Simulation summary

cation-ordered rock-salt lithium orthoniobate was studied in r²SCAN, where its bulk modulus B equals 105 GPa. K4P21I (Cmcm, No. 63) was studied in r²SCAN+rVV10, where its bulk modulus B equals 22 GPa. Within GGA-PBEsol, CaNi4B (P6/mmm, No. 191) is found to have a bulk modulus B of 154 GPa. Within r²SCAN, RhPt8 (I4/mmm, No. 139) is found to have a bulk modulus B of 256 GPa. Within r²SCAN, Mn2AgAu8 (C2/m, No. 12) is found to have a bulk modulus B of 135 GPa. Within SevenNet-0 (machine-learned potential), Ba2TiSnS6 (P4mm, No. 99) (remark: doubtful: it relaxed to a cell whose proportions differ from the given one's by over 8%) is found to have a bulk modulus B of 38 GPa. HgNb2O6 (C2/m, No. 12) was studied in r²SCAN, where its bulk modulus B equals 110 GPa. In experiments on Si (diamond, Fd-3m), the bulk modulus is 98 GPa. 2H-silicon was studied in r²SCAN, where its bulk modulus B equals 97 GPa. SrAgI5Br (P1, No. 1) was studied in PET-OMAD-S (machine-learned potential), where its bulk modulus B equals 9 GPa. Ti3Mn2Hg (P4/mmm, No. 123) was studied in r²SCAN, where its bulk modulus B equals 90 GPa. Ru3PdAl4 (Pmmm, No. 47) was studied in r²SCAN, where its bulk modulus B equals 209 GPa. Within r²SCAN+rVV10, CsScHf3N5 (C2/m, No. 12) is found to have a bulk modulus B of 49 GPa. Within r²SCAN, Co4MnSe8 (F-43m, No. 216) is found to have a bulk modulus B of 67 GPa. V4W3Mo (Pmmm, No. 47) was studied in r²SCAN, where its bulk modulus B equals 253 GPa. Within r²SCAN, Li6Si2O7 (P-421m) is found to have a bulk modulus B of 88 GPa. Bi12TiO20 (I23, No. 197) was studied in revPBE, where its bulk modulus B equals 39 GPa.